CoCr(BO₃)₂ (space group R-3), temperature: 300
functional: Boltzmann equation in r2SCAN+U
mean width of the phonons, as a share of their frequency, at 300 K by the Boltzmann equation in r2SCAN+U: 0.61 %
share of the lattice thermal conductivity that is tunnelling between modes at 300 K by the Boltzmann equation in r2SCAN+U: 0.60 %